{"formula": "rhombohedral RbLuSe₂(0001) with a hexagonal Nb₂GaC(0001) overlayer", "xc": "r²SCAN+rVV10", "shortest nearest-neighbor distance across the interface [Å]": 3.73, "interface dipole (ID) [eV]": 3.12}
{"formula": "ScPd6Sb", "sg": "P4/mmm", "xc": "DFT (PBEsol)", "near-Fermi-level density of states (DOS, window half-width ≈ 0.4 eV) [states/eV per atom]": 0.413}
{"formula": "amorphous Sb14Si10Te61Se15", "xc": "r²SCAN+rVV10", "remark": "a learned potential made the glass", "harmonic specific heat at 500 K [J/(g K)]": 0.224, "harmonic specific heat at 600 K [J/(g K)]": 0.225}
{"formula": "GeTaSe₄", "sg": "#36", "xc": "r²SCAN+rVV10", "net spin moment [μ_B/atom]": 0.00}
{"formula": "NiVTi", "sg": "#107", "case": "on the lattice of TiNbNi", "xc": "r²SCAN+rVV10", "calculated band-gap energy [eV]": 0.00}
{"formula": "Ta2Ga3Al3", "sg": "P-4m2", "xc": "r2SCAN meta-GGA", "ε″ (interband, 3 eV)": 29, "ε″ (interband, 5 eV)": 17}
{"formula": "TiMg₆O₈", "sg": "#225", "case": "Mg-site Al, in the growth that favours it most", "xc": "r²SCAN with HSE06 band edges", "formation energy ΔEf with the Fermi level at the center of the bandgap [eV]": -0.56}
{"formula": "GaCu₂BS₄", "sg": "#82", "xc": "GW (G0W0@r²SCAN)", "calculated band-gap energy [eV]": 2.64}
{"formula": "SnCu₂Zr", "sg": "#194", "case": "neutral H interstitial, 32-atom cell", "xc": "HSE06 hybrid DFT", "near-Fermi-level density of states (DOS, window half-width ≈ 0.4 eV) [states/eV per atom]": 0.259}
{"formula": "MoCuO₃F₂", "sg": "#11", "xc": "r²SCAN and HSE06", "max. polar LO freq. [cm^-1]": 1020}
{"formula": "Co₆HfLaB₄", "sg": "#47", "xc": "r2SCAN meta-GGA", "remark": "metallic, and in good metals electrons carry most of the heat", "bulk/shear modulus ratio": 1.63, "speed of longitudinal sound waves [km s⁻¹]": 6.55, "transverse acoustic velocity [km s⁻¹]": 3.80, "average speed of sound [km s⁻¹]": 4.22, "Debye temperature [K]": 569, "minimum lattice thermal conductivity [W/m·K]": 1.6}
{"formula": "C₂₂H₂₈Cl₆O₉", "sg": "#160", "xc": "HSE06 hybrid DFT", "calculated band-gap energy [eV]": 5.56}
{"formula": "UMnSr₂S₅", "sg": "#36", "xc": "r2SCAN meta-GGA", "Mn–S nearest-neighbor distance [Å]": 2.32, "U–S nearest-neighbor distance [Å]": 2.64, "Sr–S nearest-neighbor distance [Å]": 2.97}
{"formula": "ScSb₃S₆", "sg": "#11", "xc": "r²SCAN+rVV10", "mh* (∥ b) [m0]": 0.71, "mh* at 4° from [101̄] [m0]": 0.82, "mh* at 2° from [101] [m0]": 2.3}
{"formula": "In₇Mg₃", "sg": "#12", "xc": "r2SCAN meta-GGA", "volume per atom [Å^3/atom]": 24.0}
{"formula": "Ru3CuAl4", "sg": "Pmmm", "xc": "r2SCAN meta-GGA", "Ru–Al nearest-neighbor distance [Å]": 2.48, "Cu–Al nearest-neighbor distance [Å]": 2.57}